First-principles data

When K2CdSn intermetallic in Cmcm, no. 63 is calculated with r2SCAN, the elastic constant (C11) is 31.5 GPa, the elastic constant (C12) is 5.5 GPa, the elastic constant (C13) is 5.3 GPa, the elastic constant (C22) is 30.5 GPa, the elastic constant (C23) is 14.3 GPa and the elastic constant (C33) is 26.3 GPa.

When CaLaPd4Ga2 intermetallic in P-6m2, no. 187 is calculated with r2SCAN, the resistivity times mean free path along worst axis is 18.7 ×10⁻¹⁶ Ω m².

When Fd-3m Si(110) on F-43m ScNiBi(110) is calculated with r²SCAN+rVV10, the work of separation is 2.19 J/m², the shortest distance across is 2.25 Å and the interface dipole is 0.98 eV.

We ran HSE06 on Na2Ni(C5O5)2·6H2O in P-1 and found that its sizes of the largest moments within atomic spheres (Ni) is 1.72 μB.

We ran r²SCAN+rVV10 on C15H14F2O3S in P-1, no. 2 and found that its field gradient Vzz (S) is 7.29 ×10²¹ V/m², its field gradient's asymmetry (S) is 0.18, its quadrupole coupling size (S) is 12.2 MHz and its highest NQR line (S) is 6.15 MHz.

We ran r²SCAN+rVV10 on platinum bismuth selenide (PtBi2Se) in R-3m, no. 166 and found that its interband ε2 (0.5 eV) is 114, its interband ε2 (0.75 eV) is 52, its interband ε2 (1 eV) is 23, its interband ε2 (1.25 eV) is 17, its interband ε2 (1.5 eV) is 21 and its interband ε2 (2 eV) is 33.

When ZrPtPdIn intermetallic in Imm2, no. 44 is calculated with HSE06, the density of states within about 0.4 eV of the Fermi level is 0.464 states/eV per atom.

We ran r2SCAN on Ga4As3N in P-43m, no. 215 and found that its elastic constant (C11) is 139 GPa, its elastic constant (C12) is 62.5 GPa and its elastic constant (C44) is 65.0 GPa.

When Y2CSe in P63/mmc, no. 194 is calculated with r2SCAN, the bulk modulus is 104 GPa.

When PdO2 in R-3m is calculated with RPA@r²SCAN, the formation energy is -0.4 eV/atom.

We ran DD-RSH-CAM on Zr on Bi's site in rhombohedral Bi2Se3 in R-3m (remark: further charges may be stable) and found that its transition level above valence band (+1/0) is 0.69 eV and its transition level below conduction band (+1/0) is 0.00 eV.

We ran r2SCAN on Mg3Au2Ga intermetallic in P4/mmm, no. 123 and found that its elastic constant (C11) is 93.4 GPa, its elastic constant (C12) is 69.5 GPa, its elastic constant (C13) is 69.1 GPa, its elastic constant (C33) is 76.3 GPa, its elastic constant (C44) is 49.4 GPa and its elastic constant (C66) is 46.1 GPa.

When Cu3HgAl8 intermetallic in Pm-3m, no. 221 is calculated with PET-OMat-S (machine-learned potential), the volume is 17 Å³/atom.

We ran r2SCAN on Y4O4S3 in Amm2, no. 38 and found that its mean longitudinal polar phonon is 47 meV.

We ran r²SCAN+U on CoGa2TeO6 in C2/c, no. 15 and found that its computed band gap is 3.2 eV.

We ran r²SCAN+rVV10 on C15H15F2N3O4S in P-1 and found that its electron density of states mass is 12 m_e, its effective density of conduction states at 300 K is 1.1e+21 per cm³, its distance to the next conduction band is 0.00 eV, its hole mass is 9.9 m_e, its hole density of states mass is 7.5 m_e and its effective density of valence states at 300 K is 5.2e+20 per cm³.